First-principles data

r2SCAN+U predicts that cerium oxide fluoride (P4/nmm) has an electrons per atom (filled shells, Ce 5d) of 1.1, a band centre from the valence band top (filled shells, Ce 5d) of -5.24 eV, an electrons per atom (filled shells, Ce 4f) of 1.2, a band centre from the valence band top (filled shells, Ce 4f) of -0.51 eV, an electrons per atom (filled shells, O 2p) of 4.7 and a band centre from the valence band top (filled shells, O 2p) of -4.12 eV.
DFT (r2SCAN) predicts that La3CuAl3 (C2/m) has an electrons per atom (filled shells, Al 3p) of 2.2 and a band centre from the Fermi level (filled shells, Al 3p) of -1.85 eV.
DFT (r2SCAN) predicts that Ag₃Cd₄ (Immm) has an electrons per atom (filled shells, Ag 4d) of 9.9, a band centre from the Fermi level (filled shells, Ag 4d) of -5.22 eV, an electrons per atom (filled shells, Cd 4d) of 10 and a band centre from the Fermi level (filled shells, Cd 4d) of -9.51 eV.
DFT (r2SCAN) gives Ag₂Zn₃Ga₂ (C2/m) an electrons per atom (filled shells, Ga 4p) of 2.5 and a band centre from the Fermi level (filled shells, Ga 4p) of -3.92 eV.
DFT (r2SCAN) predicts that NdB4 (P4/mbm) has an electrons per atom (filled shells, Nd 5d) of 2.0, a band centre from the Fermi level (filled shells, Nd 5d) of -3.82 eV, an electrons per atom (filled shells, B 2p) of 2.4 and a band centre from the Fermi level (filled shells, B 2p) of -4.92 eV.
r2SCAN+U predicts that CaCo₄O₈ (C2/m) has an electrons per atom (filled shells, Co 3d) of 7.0, a band centre from the valence band top (filled shells, Co 3d) of -2.81 eV, an electrons per atom (filled shells, O 2p) of 4.9 and a band centre from the valence band top (filled shells, O 2p) of -3.21 eV.
DFT (r2SCAN) predicts that K₃AuSn₄ (Pmmn) has an electrons per atom (filled shells, K 3p) of 6.0, a band centre from the valence band top (filled shells, K 3p) of -14.93 eV, an electrons per atom (filled shells, Au 5d) of 9.7, a band centre from the valence band top (filled shells, Au 5d) of -4.09 eV, an electrons per atom (filled shells, Sn 5s) of 1.6 and a band centre from the valence band top (filled shells, Sn 5s) of -6.31 eV.
DFT (r2SCAN) predicts that Rh₃GeBi₂ (Cmc2₁) has an electrons per atom (filled shells, Bi 6s) of 1.7, a band centre from the Fermi level (filled shells, Bi 6s) of -11.33 eV, an electrons per atom (filled shells, Bi 6p) of 3.0 and a band centre from the Fermi level (filled shells, Bi 6p) of -3.58 eV.